Task: estimate the r2SCAN+rVV10 result for CuInGeS4 (I-4).
Answer: lowest optical phonon frequency at Γ 85 cm-1 and highest phonon frequency 400.1 cm-1